Calculated properties

Q: What does r²SCAN+rVV10 give for tetragonal cesium rubidium chloride (CsRb2Cl3) [I4/mmm]?
A: The total magnetic moment per formula unit is 0.00 μB.

Q: What does DFT (r2SCAN) give for ErB2C2 [P4/mbm] (remark: 4f moments left out)?
A: The total magnetization is 0.00 μB per formula unit.

Q: What does r²SCAN+U give for Mn3Fe2Ti3O12 [P1]?
A: The net moment per formula unit is 0.00 μB.

Q: What does DFT (r2SCAN) give for MgZnSnO4 [P4322]?
A: The magnetic moment is 0.00 μB/formula unit.

Q: What does vdW-DF-cx give for rhombohedral lithium zinc fluoride (Li3ZnF6) [R3] (remark: the magnetic order is undecided)?
A: The total spin moment is 1.0 μB/formula unit.

Task: estimate the DFT (r2SCAN) result for Sc6Co5Cu [Immm].
Answer: net magnetic moment 2.27 μB/formula unit

Task: estimate the DFT (r2SCAN) result for monoclinic AsO4Ta [P21/c].
Answer: total magnetic moment per formula unit 0.00 μB

Task: estimate the r²SCAN+rVV10 result for tetragonal thallium cadmium iodide (Tl4CdI6) [P4/mnc].
Answer: total magnetic moment per formula unit 0.00 μB